First-principles data

Bi4CdSe7 [P-3m1] was studied in phonons at Γ and the response to a field (r2SCAN+rVV10), where its DC dielectric constant specified in the AMSET settings equals 49.4 and its effective POP energy equals 20 meV.